Simulation summary

formula  space group  functional  remark  result
SnTaNbTe$_6$  Cm  rVV10  doubtful  D(E) averaged from about 0.2 eV below to about 0.2 eV above E$_F$ 0.399 states/eV per atom
BaAu2GeSe4  I222  r²SCAN+rVV10  -  energy spacing of the two uppermost valence bands 1.16 eV